{"compound": "ScNbO4", "space_group": "Pnc2, #30", "system": "scandium-on-niobium antisite", "method": "r2SCAN with HSE06 band edges", "remark": "further charges may be stable", "unpaired-spin count for q = +1": 1, "unpaired-spin count for q = -1": 1, "unpaired-spin count for q = -2": 0.00}
{"compound": "Cs2MgH4", "space_group": "I4/mmm", "method": "r²SCAN", "volumetric mass density [g/cm3]": 3.57, "ΔE vs. competing phases [meV atom⁻¹]": 6, "cohesive energy E_c [eV/atom]": 2.10}
{"compound": "LaMg2Pt", "space_group": "Cmcm, #63", "system": "spin-unpolarized", "method": "r²SCAN", "average volume per atom [Å^3/atom]": 23.4}
{"compound": "InUI6", "space_group": "R-3", "method": "r2SCAN+U shifted to the HSE06 gap", "refractive index in the long-wavelength limit": 2.44, "high-frequency relative permittivity": 5.95, "589 nm refractive index": 2.44, "Δn(λ → ∞)": 0.066, "Δn(589 nm)": 0.035, "direct absorption onset at α = 1 μm⁻¹ [eV]": 1.10}